r²SCAN gives Rb2LiGdH6 (Fm-3m, cubic) a unit cell volume of 677.6 Å³, a number of atoms in the cell of 40 and a volume per atom of 16.94 Å³.
PBEsol gives Ta2WCB2 (Amm2, orthorhombic) a unit cell volume (12 atoms) of 140.2 Å³ and a volume per atom of 11.69 Å³.